Calculated properties

Crystal & Space group & Method & Remark & Result \\
\hline
CdHg3Te4 & I-42m & Stillinger-Weber (force field) & - & highest zone-center phonon frequency of the computed cell 187.0 cm⁻¹ \\
GaAl$_{3}$PN$_{2}$As & Pm & HSE06 & - & highest zone-center phonon frequency of the computed cell 696.2 cm⁻¹; GaAl$_{3}$N$_{3}$As–GaAl$_{3}$P$_{3}$As mixing energy (Pm endmembers as reference) 10.91 meV per atom \\
orthorhombic silver selenide & - & PET-OMAD-S+D3(BJ) (machine-learned potential) & doubtful: it relaxed to a cell whose proportions differ from the given one's by over 8% & highest zone-center phonon frequency of the computed cell 205.5 cm⁻¹ \\
lead chloride (PbCl$_{2}$) & Fm$\bar{3}$m & r²SCAN & - & highest zone-center phonon frequency of the computed cell 179.6 cm⁻¹ \\
Pb2Sn2SeSTe2 & P2/m & r²SCAN & - & highest zone-center phonon frequency of the computed cell 170.5 cm⁻¹ \\
SrCa$_{3}$Au$_{4}$P$_{4}$ & C2/m & r²SCAN & - & highest zone-center phonon frequency of the computed cell 321.1 cm⁻¹; SrAuP–CaAuP mixing energy (P63/mmc endmembers as reference) 5.013 meV per atom \\
Sn3SeTeS & C2 & PET-MAD-S 1.6 (machine-learned potential) & doubtful: the cells may differ in a second way, such as a distortion that only some of them made, so their differences needn't come from the stated change & highest zone-center phonon frequency of the computed cell 178.1 cm⁻¹ \\
Ca$_{2}$MgCoRh & C2/c & r²SCAN & doubtful & highest zone-center phonon frequency of the computed cell 305.3 cm⁻¹ \\
AlInS$_{3}$ & Cc & HSE06 & - & highest zone-center phonon frequency of the computed cell 506.8 cm⁻¹; In$_{2}$S$_{3}$–Al$_{2}$S$_{3}$ mixing energy (I41md endmembers as reference) -5.036 meV per atom \\
CaPb$_{3}$Ge$_{2}$O$_{8}$ & C2 & PBEsol0 & - & highest zone-center phonon frequency of the computed cell 794.5 cm⁻¹ \\
Cr$_{2}$Sn$_{3}$Si & C2 & PET-OMat-S (machine-learned potential) & not the ground state; doubtful: it relaxed to a cell whose proportions differ from the given one's by over 8% & highest zone-center phonon frequency of the computed cell 291.7 cm⁻¹; CrSi$_{2}$–CrSn$_{2}$ mixing energy (Fddd endmembers as reference) 200.8 meV per atom \\
AgInTe2 & C2 & SevenNet-0 (machine-learned potential) & - & highest zone-center phonon frequency of the computed cell 152.9 cm⁻¹ \\
PbMg$_{2}$HgTe$_{4}$ & P2/m & PET-OMat-S (machine-learned potential) & - & highest zone-center phonon frequency of the computed cell 247.8 cm⁻¹ \\
RbNaCdO$_{2}$ & C2/m & r2SCAN+D3(BJ) & - & highest zone-center phonon frequency of the computed cell 505.5 cm⁻¹ \\